[r²SCAN+rVV10] Bi₂GeTe₄ in R-3m: unit cell volume (hexagonal axes) = 682.3 Å³, number of formula units Z = 3
[r²SCAN0] H-phase Ti₂AlC: unit cell volume = 109.0 Å³, number of atoms in the cell = 8